First-principles data

| Compound | Symmetry | Case | Functional | Remark | Defect formation energy [eV] |
|---|---|---|---|---|---|
| scandium rhodium copper boride Sc₂Rh₄Cu₂B | I4/mmm | point defect Sc(Cu)×, 36 atoms per supercell, pure elements as reference | DFT-r2SCAN | - | -0.22 |
| In₄Al₂N₅As | Cm | point defect In(Al)× (3-fold site), 36 atoms per supercell, pure elements as reference | DFT-HSE06 | doubtful: it includes the strain energy of another functional's geometry | 2.25 |
| sodium mercury fluoride Na₃HgF₆ | R3 | point defect Cuᵢ×, 30 atoms per supercell, pure elements as reference | DFT (LDA) | doubtful: it includes the strain energy of another functional's geometry | -4.17 |
| Pd2SnTe3Se3 | Cm | neutral Te vacancy (5-fold site), 27-atom cell, from the pure elements | DFT-PBEsol | - | 0.67 |
| CrPd₃ intermetallic | Fmmm | point defect V(Pd)× (site 1 of 3), palladium-rich, 32 atoms/cell | DFT-HSE06 | doubtful: it includes the strain energy of another functional's geometry | 1.38 |
| LiCoSO₄F | P-1 | point defect V(F)×, 32 atoms per supercell, pure elements as reference | DFT-r2SCAN | - | 5.62 |
| Pd₂CuSn intermetallic | P4/mmm | point defect V(Sn)×, 32 atoms per supercell, pure elements as reference | DFT-r2SCAN | - | 1.53 |
| LiCa2NTe | P4/mmm | neutral Li vacancy, 30-atom cell, from the pure elements | DFT-r2SCAN | - | 2.28 |
| zirconium nickel phosphide Zr₄NiP | P4/mcc | point defect V(Ni)×, μ_Ni at the Ni-rich limit | DFT-r2SCAN | - | 2.02 |
| RbMnCl₂Br | I4/mcm | point defect Br(Mn)×, 40 atoms per supercell, pure elements as reference | DFT-PBEsol | - | 2.93 |
| In₅AlP₅As | Cm | point defect Al(In)× (site 5 of 5), 36 atoms per supercell, pure elements as reference | DFT-PBEsol | - | -0.59 |
| Ca6Au5Ge | Cmmm | neutral Ca vacancy, site 8n at 0 0.33 0.25, Ca-rich | DFT-r2SCAN | - | 2.16 |